DFT results

## tetragonal TiCo$_{2}$Al$_{5}$ (I4/mmm)
r2SCAN+rVV10 results
cell volume (Z = 2): 215.1 Å³

## ScAs3Se6 (P-1)
r2SCAN+rVV10 results
cell volume (Z = 2): 488.6 Å³